Calculated properties

Zr2Ni3CuGa2 (P3m1), (11-20) surface, 6.1 Å film | r²SCAN+rVV10 | workfunction: 4.5 eV
TaHfB4(10-13) slab (P6/mmm) | r2SCAN | workfunction: 4.2 eV
Hf2Ni2Sn (P42/mnm), (310) surface, no spin | r2SCAN | workfunction: 4.2 eV
A15 Ta3Sb(310) slab | r2SCAN | workfunction: 4.0 eV
NiFeP2O8(10-11) slab (R3), terminated by O (out of PO2), with Ni, O and PO beneath | r2SCAN | workfunction: 7.3 eV
Ti2CrRh (P4/mmm), (111) surface | r2SCAN | workfunction: 4.0 eV
MgAcSb2(100) slab (Pbcm) | r²SCAN+rVV10 | workfunction: 4.2 eV
cubic Laves phase Mg2Th(111) slab, terminated by 3 Mg, with Th beneath | r2SCAN | workfunction: 3.8 eV
Zn2SrGeSi(100) slab (I4mm), 4.3 Å film | N12 | workfunction: 3.1 eV
Ru6Nb2B(111) slab (Fm-3m), 18.2 Å film | r²SCAN+D3(BJ)-ATM | workfunction: 5.0 eV
Co2AsTe2, sheet, two layers, parallel, Te over Te | OFR2 | workfunction: 4.6 eV
RuAgO4(101) slab (I41/a), O-terminated, with O, Ru, O, O and Ag beneath | r2SCAN | workfunction: 6.3 eV